[DFT-r2SCAN] SrZn2(AsO4)2 (space group P21/c, monoclinic): electron band mass = 0.44 m₀
[LAK] AlB2N2As (space group Fmm2): electron band mass = 0.35 m₀
[DFT-HSE06] HfTi2Os3Al6 (space group Imm2) (remark: doubtful): electron band mass = 0.33 m₀
[DFT-r2SCAN] KTcF8 (space group P4/nmm, tetragonal): electron band mass = 9.40 m₀